Computed values

Crystal, Space group, Method, abs(CQ) for Zn [MHz], Highest ν_NQR(Zn) [MHz], Ge-site Vzz [×10²¹ V/m²], abs(CQ) for Ge [MHz], Highest ν_NQR(Ge) [MHz]
Ge2 La1 Pt1 Zn1, I-4m2, DFT-r2SCAN, 6.09, 1.83, 6.77, 32.1, 5.34